First-principles data

PET-OMAD-S (machine-learned potential) run on monoclinic InGa3N3As in Cm finished: VRH shear modulus G = 57.17 GPa, Hill Young's modulus E_H = 148.7 GPa, polycrystalline Poisson's ratio ν (Hill average) = 0.300, Vickers hardness predicted by an empirical model = 8.632 GPa, polycrystalline longitudinal sound velocity = 5.659 km/s, transverse elastic wave velocity in the polycrystal = 3.023 km/s
SevenNet-l3i5 (machine-learned potential) run on cubic Sc3SiC in Pm-3m finished: VRH shear modulus G = 62.10 GPa, Hill Young's modulus E_H = 157.5 GPa, C11 = 247.2 GPa, C12 = 45.93 GPa, C44 = 44.47 GPa, polycrystalline Poisson's ratio ν (Hill average) = 0.268
DFT-PBEsol run on Hg3PbTe4 in P-43m finished: VRH shear modulus G = 4.10 GPa, Hill Young's modulus E_H = 11.87 GPa, C11 = 43.60 GPa, C12 = 33.73 GPa, C44 = 3.63 GPa, polycrystalline Poisson's ratio ν (Hill average) = 0.447
EAM (force field) run on tetragonal ZrTaPt in P4/nmm (remark: doubtful: it relaxed to a cell whose proportions differ from the given one's by over 8%) finished: VRH shear modulus G = 41.86 GPa, Hill Young's modulus E_H = 115.1 GPa, C11 = 189.3 GPa, C12 = 139.9 GPa, C13 = 138.8 GPa, C33 = 170.3 GPa
PET-MAD-S 1.6 (machine-learned potential) run on monoclinic Ca3Hf2ZrSb6 in Cm finished: VRH shear modulus G = 31.74 GPa, Hill Young's modulus E_H = 80.41 GPa, ω_max(Γ) of the simulation cell = 193.0 cm-1, energy of mixing ΔE_mix (reference states: CaZrSb2 and CaHfSb2, both in space group R3m) = 0.319 meV/atom, polycrystalline Poisson's ratio ν (Hill average) = 0.267, polycrystalline longitudinal sound velocity = 3.968 km/s
MACE-MPA-0 (machine-learned potential) run on monoclinic Ti2CdAu in P2_1/m, 2/2 SL finished: VRH shear modulus G = 40.68 GPa, Hill Young's modulus E_H = 109.4 GPa, polycrystalline Poisson's ratio ν (Hill average) = 0.345, polycrystalline longitudinal sound velocity = 4.243 km/s, transverse elastic wave velocity in the polycrystal = 2.065 km/s, θ_D^el = 265.4 K
PET-OMat-S (machine-learned potential) run on rhombohedral LiSrP in R-3m finished: VRH shear modulus G = 14.94 GPa, Hill Young's modulus E_H = 38.99 GPa, C11 = 61.58 GPa, C12 = 16.56 GPa, C13 = 18.78 GPa, C33 = 68.31 GPa
PET-OMAD-S (machine-learned potential) run on trigonal CaAl2SiSn in P3m1 finished: VRH shear modulus G = 18.85 GPa, Hill Young's modulus E_H = 50.34 GPa, C11 = 88.68 GPa, C12 = 43.86 GPa, C13 = 34.26 GPa, C33 = 65.13 GPa
MACE-MPA-0 (machine-learned potential) run on Cu2ZnGa2Se3S2 in Cm finished: VRH shear modulus G = 26.30 GPa, Hill Young's modulus E_H = 68.94 GPa, ω_max(Γ) of the simulation cell = 330.2 cm-1, energy of mixing ΔE_mix (reference states: Cu2ZnGa2S5 and Cu2ZnGa2Se5, both in space group Cm) = 3.981 meV/atom, polycrystalline Poisson's ratio ν (Hill average) = 0.311, polycrystalline longitudinal sound velocity = 4.424 km/s
PET-OMAD-S (machine-learned potential) run on tetragonal copper thiophosphate in I-42m finished: VRH shear modulus G = 34.22 GPa, Hill Young's modulus E_H = 91.46 GPa, C11 = 121.4 GPa, C12 = 78.11 GPa, C13 = 79.83 GPa, C33 = 119.7 GPa
MEAM (force field) run on face-centered cubic lithium finished: VRH shear modulus G = 5.62 GPa, Hill Young's modulus E_H = 14.75 GPa, polycrystalline Poisson's ratio ν (Hill average) = 0.311; vs experimental value: Li (Im-3m): Poisson's ratio 0.362; Li (bcc, Im-3m): shear modulus 4.3 GPa; Li (phase not stated): Young's modulus 11.47 GPa (83 K)
PET-OMat-S (machine-learned potential) run on Ag8SbP2 in C2/m finished: VRH shear modulus G = 13.01 GPa, Hill Young's modulus E_H = 36.78 GPa, polycrystalline Poisson's ratio ν (Hill average) = 0.414, polycrystalline longitudinal sound velocity = 3.279 km/s, transverse elastic wave velocity in the polycrystal = 1.257 km/s, θ_D^el = 158.5 K
SevenNet-0 (machine-learned potential) run on SrBi2PbO6 in R3 finished: VRH shear modulus G = 15.45 GPa, Hill Young's modulus E_H = 42.99 GPa, C11 = 102.1 GPa, C12 = 78.86 GPa, C13 = 42.92 GPa, C33 = 78.33 GPa
SevenNet-0 (machine-learned potential) run on monoclinic Mg2ScWO6 in C2/m finished: VRH shear modulus G = 69.86 GPa, Hill Young's modulus E_H = 182.5 GPa, polycrystalline Poisson's ratio ν (Hill average) = 0.306, polycrystalline longitudinal sound velocity = 6.811 km/s, transverse elastic wave velocity in the polycrystal = 3.599 km/s, θ_D^el = 530.7 K
MEAM (force field) run on Co4Mn3Fe in Im-3m finished: VRH shear modulus G = 46.73 GPa, Hill Young's modulus E_H = 129.5 GPa, ω_max(Γ) of the simulation cell = 307.1 cm-1, energy of mixing ΔE_mix (reference states: CoFe and CoMn, both in space group Pm-3m) = -10.37 meV/atom, polycrystalline Poisson's ratio ν (Hill average) = 0.385, polycrystalline longitudinal sound velocity = 5.497 km/s
MACE-MPA-0 (machine-learned potential) run on tetragonal Pt2AgIn in P4/mmm finished: VRH shear modulus G = 41.82 GPa, Hill Young's modulus E_H = 114.1 GPa, C11 = 183.5 GPa, C12 = 108.5 GPa, C13 = 128.5 GPa, C33 = 165.9 GPa
MACE-MPA-0 (machine-learned potential) run on monoclinic Mo4Rh8Co3Ru in Cm finished: VRH shear modulus G = 141.6 GPa, Hill Young's modulus E_H = 364.1 GPa, polycrystalline Poisson's ratio ν (Hill average) = 0.286, polycrystalline longitudinal sound velocity = 6.494 km/s, transverse elastic wave velocity in the polycrystal = 3.556 km/s, θ_D^el = 492.6 K
MACE-MPA-0 (machine-learned potential) run on Sc4PdPt3Zn2 in Cm finished: VRH shear modulus G = 30.90 GPa, Hill Young's modulus E_H = 84.58 GPa, ω_max(Γ) of the simulation cell = 245.0 cm-1, energy of mixing ΔE_mix (reference states: Sc2Pd2Zn and Sc2Pt2Zn, both in space group Immm) = -4.991 meV/atom, polycrystalline Poisson's ratio ν (Hill average) = 0.369, polycrystalline longitudinal sound velocity = 4.049 km/s
DFT-PBEsol run on orthorhombic KRbCrH5 in Pmmm (remark: not the ground state) finished: VRH shear modulus G = 14.68 GPa, Hill Young's modulus E_H = 35.82 GPa, ω_max(Γ) of the simulation cell = 1536 cm-1, largest local magnetic moment (spin contribution) = 2.258 μ_B, energy of mixing ΔE_mix (reference states: Rb2CrH5 and K2CrH5, both in space group P4/mmm) = -0.048 meV/atom, polycrystalline Poisson's ratio ν (Hill average) = 0.220
PET-OMAD-S (machine-learned potential) run on tetragonal Ta4AlGe in I422 finished: VRH shear modulus G = 91.89 GPa, Hill Young's modulus E_H = 236.4 GPa, C11 = 271.4 GPa, C12 = 158.5 GPa, C13 = 128.2 GPa, C33 = 287.6 GPa
PET-OMat-S+D3(BJ) (machine-learned potential) run on monoclinic BeCuGaSe3 in Cc finished: VRH shear modulus G = 34.00 GPa, Hill Young's modulus E_H = 88.11 GPa, ω_max(Γ) of the simulation cell = 519.6 cm-1, total energy with respect to the Cm configuration with 71% unlike-atom pairs = -0.741 meV/atom, polycrystalline Poisson's ratio ν (Hill average) = 0.296, polycrystalline longitudinal sound velocity = 4.712 km/s
MACE-MPA-0 (machine-learned potential) run on cubic Mg3Pd3P4 in P-43m finished: VRH shear modulus G = 23.68 GPa, Hill Young's modulus E_H = 65.12 GPa, C11 = 114.8 GPa, C12 = 72.82 GPa, C44 = 25.68 GPa, polycrystalline Poisson's ratio ν (Hill average) = 0.375
PET-OMat-S+D3(BJ) (machine-learned potential) run on hexagonal BaSrPH in P6_3mc finished: VRH shear modulus G = 15.64 GPa, Hill Young's modulus E_H = 40.46 GPa, C11 = 55.27 GPa, C12 = 29.45 GPa, C13 = 21.47 GPa, C33 = 43.64 GPa
rigid-ion Morse (force field) run on tetragonal zirconium germanate in I4_1/amd finished: VRH shear modulus G = 73.32 GPa, Hill Young's modulus E_H = 199.1 GPa, C11 = 426.8 GPa, C12 = 164.9 GPa, C13 = 132.4 GPa, C33 = 394.0 GPa
DFT-PBEsol run on rhombohedral zinc zirconate in R3c finished: VRH shear modulus G = 68.85 GPa, Hill Young's modulus E_H = 182.4 GPa, C11 = 288.5 GPa, C12 = 150.7 GPa, C13 = 118.7 GPa
PET-OMat-S (machine-learned potential) run on monoclinic Ta5Cr in C2/m finished: VRH shear modulus G = 39.52 GPa, Hill Young's modulus E_H = 111.0 GPa, polycrystalline Poisson's ratio ν (Hill average) = 0.404, polycrystalline longitudinal sound velocity = 3.999 km/s, transverse elastic wave velocity in the polycrystal = 1.603 km/s, θ_D^el = 209.3 K
PET-OMAD-S (machine-learned potential) run on monoclinic Sc2PdSi2 in C2/m finished: VRH shear modulus G = 58.00 GPa, Hill Young's modulus E_H = 148.8 GPa, polycrystalline Poisson's ratio ν (Hill average) = 0.283, polycrystalline longitudinal sound velocity = 6.210 km/s, transverse elastic wave velocity in the polycrystal = 3.418 km/s, θ_D^el = 442.1 K
EAM (force field) run on orthorhombic NiAgCuAl in Pmmm (remark: doubtful: it relaxed to a cell whose proportions differ from the given one's by over 8%) finished: VRH shear modulus G = 35.51 GPa, Hill Young's modulus E_H = 96.91 GPa, polycrystalline Poisson's ratio ν (Hill average) = 0.365, polycrystalline longitudinal sound velocity = 4.770 km/s, transverse elastic wave velocity in the polycrystal = 2.202 km/s, θ_D^el = 302.3 K
MACE-MPA-0 (machine-learned potential) run on tetragonal Mn2FeCo in I4/mmm finished: VRH shear modulus G = 95.15 GPa, Hill Young's modulus E_H = 218.3 GPa, C11 = 154.0 GPa, C12 = 52.98 GPa, C13 = 81.77 GPa, C33 = 212.7 GPa
SevenNet-l3i5 (machine-learned potential) run on orthorhombic ZnInPO in Pmc2_1 finished: VRH shear modulus G = 24.19 GPa, Hill Young's modulus E_H = 65.62 GPa, ω_max(Γ) of the simulation cell = 363.0 cm-1, polycrystalline Poisson's ratio ν (Hill average) = 0.356, polycrystalline longitudinal sound velocity = 4.577 km/s, transverse elastic wave velocity in the polycrystal = 2.163 km/s
SevenNet-0 (machine-learned potential) run on GdTaS4 in C2/c finished: VRH shear modulus G = 19.48 GPa, Hill Young's modulus E_H = 52.36 GPa, polycrystalline Poisson's ratio ν (Hill average) = 0.344, polycrystalline longitudinal sound velocity = 3.768 km/s, transverse elastic wave velocity in the polycrystal = 1.839 km/s, θ_D^el = 218.2 K
MACE-MPA-0 (machine-learned potential) run on tetragonal Ba2Nb2Se2OF2 in I4/mmm finished: VRH shear modulus G = 29.13 GPa, Hill Young's modulus E_H = 77.89 GPa, C11 = 158.2 GPa, C12 = 69.37 GPa, C13 = 50.04 GPa, C33 = 93.42 GPa